Compound; Symmetry; Method; Density ρ [g/cm^3]
cubic Ti6In2CO; Fm-3m, No. 225; r²SCAN; 6.02